- BaMg2Pd2Ga2 in R-3m: r²SCAN P(E$_F$) 10 %